DFT results

## orthorhombic Sn2Cd2S3Se (Pmm2)
WC results
unit-cell volume: 235.5 Å³
number of atoms in the cell: 8

## trigonal Sn3SeTe2 (P-3m1)
r2SCAN results
unit-cell volume: 183.2 Å³
number of formula units Z: 1
volume per atom: 30.53 Å³

## tetragonal Sr2ZnN2 (I4/mmm)
r2SCAN results
cell volume V: 190.7 Å³
number of atoms in the cell: 10
volume per atom: 19.07 Å³

## CuSn2 (Fm-3m)
HSE06 results
cell volume V: 269.5 Å³
number of formula units Z: 4

## rhombohedral LaLuO2 (R-3m)
r2SCAN+rVV10 results
unit cell volume (hexagonal axes, 12 atoms): 178.2 Å³

## orthorhombic Ho4GeO4 (Cmmm)
PBE results
volume of the conventional unit cell (18 atoms): 364.5 Å³
volume per atom: 20.25 Å³

## tetragonal Ru2HfGe2 (I4/mmm)
r2SCAN results
unit cell volume: 164.3 Å³
number of atoms in the cell: 10
volume per atom: 16.43 Å³

## trigonal Ni3Ga2Sb4 (P-3m1)
r2SCAN+rVV10 results
unit cell volume: 1391 Å³
number of formula units Z: 8

## rhombohedral ZrICl (R3m)
r2SCAN results
cell volume (hexagonal axes): 246.1 Å³
number of atoms in the cell: 9
volume per atom: 27.34 Å³

## Cu3P2O8 (P-1)
PBEsol results
remark: not the ground state
conventional cell volume (Z = 1): 142.8 Å³

## triclinic V4Sb7Se17 (P1)
r2SCAN+D4 results
volume of the conventional unit cell (28 atoms): 723.5 Å³
volume per atom: 25.84 Å³

## triclinic CaFeV(P2O7)2 (P1)
r2SCAN+U results
unit cell volume (21 atoms): 275.1 Å³

## monoclinic MgRhP (P2_1/c)
r2SCAN+rVV10 results
unit cell volume: 180.8 Å³
number of formula units Z: 4
volume per atom: 15.07 Å³

## monoclinic Zr2ScIr6Co3 (C2/m)
HSE06 results
remark: doubtful: it relaxed to a cell whose proportions differ from the given one's by over 8%
unit-cell volume (Z = 2): 364.5 Å³
volume per atom: 15.19 Å³

## orthorhombic BaAcBiO4 (Imma)
r2SCAN results
volume of the conventional unit cell: 584.1 Å³
number of atoms in the cell: 28
volume per atom: 20.86 Å³

## rhombohedral In2TeSe (R3m)
PBE+D4 results
unit cell volume (hexagonal axes, 12 atoms): 383.7 Å³

## trigonal CaTcF6 (P312)
PBEsol results
unit cell volume (Z = 1): 117.8 Å³

## cubic Cr3Rh (Pm-3m)
rSCAN results
cell volume (Z = 1): 48.13 Å³

## SiGeN2O (P21)
PBEsol results
cell volume V: 130.0 Å³
number of atoms in the cell: 10

## rhombohedral Hf2ON (R-3m)
optB86b-vdW results
unit cell volume (hexagonal axes): 140.0 Å³
number of atoms in the cell: 12

## cubic IrSn2 (Fm-3m)
optB88-vdW results
unit cell volume: 267.4 Å³
number of formula units Z: 4

## In2AsPS2 (Pm)
r2SCAN results
conventional cell volume: 128.8 Å³
number of formula units Z: 1

## InSe (R-3m)
rev-vdW-DF2 results
volume of the unit cell (hexagonal axes, 12 atoms): 390.0 Å³

## 10H-zinc sulphide
PBEsol results
unit cell volume: 384.3 Å³
number of formula units Z: 10